Computed values

Task: estimate the PBEsol+DMFT at 600 K with J = 0.1 eV and a fixed double counting result for orthorhombic NiPd2 [Immm] (j: 0.1, double counting: fixed, bands: pbesol, kelvin: 600).
Answer: magnetic-ion contribution to the states at the poorer edge of the DMFT gap (0 if there is no gap or a wide band sets it) 0.00 %

Q: What does r2SCAN+DMFT at 600 K with a fixed double counting give for tetragonal TiV4W3 [P-4m2] (double counting: fixed, bands: r2scan, kelvin: 600)?
A: The magnetic-ion contribution to the states at the poorer edge of the DMFT gap (0 if there is no gap or a wide band sets it) is 0.00 %.

Q: What does PBEsol+DMFT at 600 K with a fixed double counting give for Lu6MnCo9Si2 [P-3m1] (double counting: fixed, bands: pbesol, kelvin: 600)?
A: The magnetic-ion contribution to the states at the poorer edge of the DMFT gap (0 if there is no gap or a wide band sets it) is 0.00 %.

Q: What does PBEsol+DMFT at 600 K with a fixed double counting give for orthorhombic FePtGe2 [Pmc21] (double counting: fixed, bands: pbesol, kelvin: 600)?
A: The magnetic-ion contribution to the states at the poorer edge of the DMFT gap (0 if there is no gap or a wide band sets it) is 0.00 %.

Task: estimate the r2SCAN+DMFT at 600 K with a fixed double counting result for orthorhombic MnFeB3 [Cmcm].
Answer: magnetic-ion contribution to the states at the poorer edge of the DMFT gap (0 if there is no gap or a wide band sets it) 0.00 %

Task: estimate the PBEsol+DMFT at 600 K with a fixed double counting result for hexagonal GdMgPd [P-62m].
Answer: magnetic-ion contribution to the states at the poorer edge of the DMFT gap (0 if there is no gap or a wide band sets it) 0.00 %

Task: estimate the PBEsol+DMFT at 600 K with a fixed double counting result for B20 MnGe.
Answer: magnetic-ion contribution to the states at the poorer edge of the DMFT gap (0 if there is no gap or a wide band sets it) 0.00 % and DMFT average long-lived local moment per Mn atom 2.16 Bohr magnetons

Task: estimate the PBEsol+DMFT at 600 K with a fixed double counting result for tetragonal TiNb2Fe2Co2Zn [P-4m2] (double counting: fixed, bands: pbesol, kelvin: 600).
Answer: magnetic-ion contribution to the states at the poorer edge of the DMFT gap (0 if there is no gap or a wide band sets it) 0.00 %

Task: estimate the r2SCAN+DMFT at 600 K result for trigonal Sr4Ni3O9 [P321] (double counting: following, kelvin: 600).
Answer: magnetic-ion contribution to the states at the poorer edge of the DMFT gap (0 if there is no gap or a wide band sets it) 0.00 %

Q: What does PBEsol+DMFT at 600 K with a fixed double counting give for rhombohedral CrRh4 [R-3m] (double counting: fixed, bands: pbesol, kelvin: 600)?
A: The magnetic-ion contribution to the states at the poorer edge of the DMFT gap (0 if there is no gap or a wide band sets it) is 0.00 %.

Q: What does r2SCAN+DMFT at 600 K give for orthorhombic CaMn2F6 [Pbcn]?
A: The magnetic-ion contribution to the states at the poorer edge of the DMFT gap (0 if there is no gap or a wide band sets it) is 0.00 %.

Q: What does PBEsol+DMFT at 600 K with a fixed double counting give for tetragonal TiMnPt2 [P4/mmm]?
A: The magnetic-ion contribution to the states at the poorer edge of the DMFT gap (0 if there is no gap or a wide band sets it) is 0.00 % and the DMFT average long-lived local moment per Mn atom is 3.14 Bohr magnetons.